First-principles data

CsTmS2 (R-3m), Cs vacancy; r2SCAN+rVV10 with HSE06 band edges (remark: further charges may be stable); photoluminescence linewidth at room temperature for recombination of a conduction-band electron with the defect in charge state 0: 0.41 eV
olivine-type Ca₂SiSe₄, F_{Se}, Wyckoff position 4c at (0.41, 0.25, 0.25); r2SCAN+rVV10 with HSE06 band edges (remark: further charges may be stable); emission linewidth at room temperature for hole capture by the -1 charge state: 0.52 eV
8H-SiC (P63mc), C vacancy, site 2b at 1/3 2/3 0.22; DD-RSH-CAM; emission linewidth at room temperature for hole capture by the +1 charge state: 0.52 eV
β-In₂S₃, Zn_{In}, Wyckoff 8e, x = 0, y = 0.25, z = 0.2; r2SCAN with HSE06 band edges; photoluminescence linewidth at room temperature for recombination of a conduction-band electron with the defect in charge state 0: 0.48 eV
Al₂Ge₂O₇ (#15), N_{O}, Wyck. 8f, x/a = 0.1, y/b = 0.08, z/c = 0.1; r2SCAN with HSE06 band edges; photoluminescence linewidth at room temperature for recombination of a conduction-band electron with the defect in charge state 0: 0.79 eV
Ca₈AsP₃I₄ (#166), Va_{P}; r2SCAN+rVV10 with HSE06 band edges (remark: further charges may be stable); photoluminescence linewidth at room temperature for recombination of a conduction-band electron with the defect in charge state +2: 0.36 eV
cinnabar (HgS) (P3221), N on S's site; r2SCAN+rVV10 with HSE06 band edges; photoluminescence linewidth at room temperature for recombination of a conduction-band electron with the defect in charge state 0: 0.43 eV
KSc₂F₇ (#65), Zr_{Sc}; r2SCAN with HSE06 band edges; emission linewidth at room temperature for hole capture by the 0 charge state: 0.69 eV
MgZnTe2 (P-4m2), Mg vacancy; r2SCAN+rVV10 with HSE06 band edges (remark: further charges may be stable); photoluminescence linewidth at room temperature for recombination of a conduction-band electron with the defect in charge state -1: 0.32 eV
In₂Se₂S (#109), Mg_{In}; r2SCAN+rVV10 with HSE06 band edges (remark: further charges may be stable); photoluminescence linewidth at room temperature for recombination of a conduction-band electron with the defect in charge state 0: 0.50 eV
Na₅Hf₂F₁₃ (#12), Pr_{Na}, Wyckoff position 2a (0, 0, 0); r2SCAN with HSE06 band edges; emission linewidth at room temperature for hole capture by the +1 charge state: 0.81 eV
BeSnP2 (I-42d), interstitial P; r2SCAN with HSE06 band edges; emission linewidth at room temperature for hole capture by the -1 charge state: 0.28 eV
Ga₂Si₂O₇ (#14), vanadium substituting for Ga; r2SCAN with HSE06 band edges; emission linewidth at room temperature for hole capture by the 0 charge state: 0.77 eV
CaGe4O9 (C2), N on O's site, site 2a at 0 0.23 0; r2SCAN with HSE06 band edges; photoluminescence linewidth at room temperature for recombination of a conduction-band electron with the defect in charge state 0: 0.74 eV
rock salt RbH (#225), Cd_{Rb}; r2SCAN+rVV10 with HSE06 band edges; emission linewidth at room temperature for hole capture by the -1 charge state: 0.76 eV
La3InO6 (Cmc21), interstitial La; r2SCAN with HSE06 band edges (remark: further charges may be stable); emission linewidth at room temperature for hole capture by the +1 charge state: 0.62 eV
BaTaF₇ (#205), S_{F}, crystallographic site 24d, x/a = 0.05, y/b = 0.12, z/c = 0.26; r2SCAN with HSE06 band edges (remark: further charges may be stable); emission linewidth at room temperature for hole capture by the -1 charge state: 0.73 eV
double perovskite Sr₂ZnWO₆ (#14), La_{Sr}; r2SCAN with HSE06 band edges (remark: further charges may be stable; The perfect crystal gains by a distortion that a defect or a carrier set off in another calculation, so it is probably unstable at 0 K, and these numbers are for the undistorted form); emission linewidth at room temperature for hole capture by the 0 charge state: 0.65 eV
thortveitite (Sc₂Si₂O₇), Va_{Sc}; r2SCAN with HSE06 band edges; photoluminescence linewidth at room temperature for recombination of a conduction-band electron with the defect in charge state -2: 0.82 eV
Mg₆TiO₈ (#225), Va_{Mg}; r2SCAN with HSE06 band edges; photoluminescence linewidth at room temperature for recombination of a conduction-band electron with the defect in charge state -1: 0.78 eV
KNdS₂ (#166), Mg_{Nd}; r2SCAN+rVV10 with HSE06 band edges (remark: further charges may be stable); photoluminescence linewidth at room temperature for recombination of a conduction-band electron with the defect in charge state 0: 0.55 eV
ZrP2O7 (Pnnm), Ta on Zr's site; r2SCAN with HSE06 band edges (remark: further charges may be stable; The perfect crystal gains by a distortion that a defect or a carrier set off in another calculation, so it is probably unstable at 0 K, and these numbers are for the undistorted form); emission linewidth at room temperature for hole capture by the 0 charge state: 0.88 eV